With r²SCAN, we obtain for Na4CdP2 [Cc] a mass density of 2.98 g/cm3, an energy relative to competing phases of 15 meV/atom and a cohesive energy of 2.18 eV per atom.

With r2SCAN with HSE06's shift, we obtain for amorphous Si₀.₅₆B₀.₄₄O₁.₇₈ (remark: a learned potential made the glass) a calculated optical band gap (Tauc) of 8.10 eV and a refractive index at a wavelength of 633 nm of 1.471.

With r2SCAN+rVV10, we obtain for ferroelectric orthorhombic ZrO₂(110) on cubic GaSb(110) a work of separation of 0.69 J/m^2, a minimum atom–atom distance between film and substrate of 1.87 angstrom and an interface dipole of -1.68 eV.

With MACE-MPA-0 (machine-learned potential), we obtain for TlScTe₂O₈ [P3̄m1] a lowest ω_opt(Γ) (< 0 if imaginary) of -53.81 1/cm.

Calculations on ZrHf₇O₁₆ [P1] with r²SCAN yield a static k value of 22.1.

Calculations on VTi₄Si₃ [I4/mcm] with r²SCAN yield an enthalpy of formation of -0.78 eV per atom.

With r²SCAN, we obtain for Pt₄Pd₂Rh₃ [C2/m] a free-carrier plasma frequency of 5.78 eV, a √⟨v_F²⟩ of 4.13 ×10⁵ m/s, a product of resistivity and mean free path of 7.11 ×10⁻¹⁶ Ω m², a minimum plasma energy ħω_p of 5.31 eV, a max. plasma freq. of 6.16 eV and a ρ_0λ along the best axis of 6.37 ×10⁻¹⁶ Ω m².

With r²SCAN, we obtain for the (101) facet of Fe₂BaP₂ [I4/mmm] (top layer a half-occupied layer of Ba, then Fe) a vertical relaxation of surface barium (negative towards the centre of the slab) of -0.20 angstrom.

With vdW-DF2, we obtain for CoPS₃ [C2/m] a calculated bandgap energy of 0.00 eV.

Calculations on MgPtPdAl [F-43m] with PBEsol yield a V/N of 14.7 Å3/atom.

With LDA, we obtain for CoI3 [R-3] (at 1.5 GPa) a calculated bandgap energy of 0.51 eV.

With r2SCAN with HSE06 band edges, we obtain for nitrogen at the oxygen position (N_O) in ZrHf₃O₈ [P1̄] (Wyckoff site 2i, x = 0.05, y = 0.48, z = 0.62) (remark: further charges may be stable) a PL FWHM (300 K, electron capture, initial charge 0) of 0.69 eV.

Calculations on NiYAs [P6₃/mmc] with MACE-MPA-0 (machine-learned potential) yield a K_0 of 107 GPa.

With r2SCAN with HSE06 band edges, we obtain for Li on Zn's site in smithsonite (ZnCO3) [R-3c] (remark: further charges may be stable) an acceptor ionization energy (0/-1) of 0.99 eV and a (0/-1) charge transition level below the CBM of 4.84 eV.

Calculations on Ni substituting for Co (next to 8 Co and 4 Pd) in Co5Pd3 [I4/mmm] (20% Ni) with HSE06 yield a DOS within ~0.4 eV of E_F of 0.394 states/eV per atom, a degree of spin polarisation around E_F of -48.70 %, a cell spin magnetic moment of 10.21 μB and a maximum atom-resolved spin moment of 2.283 μB.

With r²SCAN, we obtain for LaZn2PN4 [I-42m] a stiffness matrix element C11 of 315 GPa, a stiffness matrix element C12 of 122 GPa, a stiffness matrix element C13 of 134 GPa, a stiffness matrix element C33 of 164 GPa, a stiffness matrix element C44 of 104 GPa and a stiffness matrix element C66 of 94.1 GPa.